Rb4B9S9(001) surface (space group P-1, triclinic), Rb termination above S, from the bulk band edges by HSE06 hybrid DFT → surface electron affinity 1.1 eV
BaCu2F8 (space group C2, monoclinic), T = 300 K by r2SCAN meta-GGA → lattice thermal conductivity 0.75 W/m-K, phonon thermal conductivity of the isotopically pure crystal 0.75 W/m-K, polycrystalline lattice thermal conductivity (100 nm grain size) 0.70 W/m-K, thermal diffusivity of the lattice 0.33 mm²/s, constant-volume heat capacity 2.31 MJ/(m³ K), heat-capacity-weighted anharmonic linewidth (% of frequency) 7.4
Ba3ZrAl2O9 (space group P-3m1) by MACE-MPA-0 (machine-learned potential) → stiffness matrix element C44 59.93 GPa, frequency of the highest optical mode at Γ in the computed cell 661.9 cm⁻¹, ν (Hill average) 0.290, speed of sound (longitudinal, polycrystalline) 6.104 km s⁻¹, transverse sound velocity vt of the polycrystalline aggregate 3.320 km s⁻¹, θD^el 465.9 K
manganese(III) arsenate (MnAsO4) (space group Cc, monoclinic) by r2SCAN+U → Mn local moment 3.38 μ_B
CsFe2As2 (space group I4/mmm) by HSE06 hybrid DFT → computed smallest direct gap 1.34 eV
VSn (space group P6/mmm) by DFT-LDA → computed band gap 0.0 eV
La2Rh6Sb (space group C2/m, monoclinic) by r2SCAN meta-GGA → C11 230 GPa, C12 115 GPa, C13 109 GPa, C22 227 GPa, C23 101 GPa, C33 195 GPa
ZnSO3 (space group Pnma) by r2SCAN meta-GGA → formation energy from the elements -1.4 eV per atom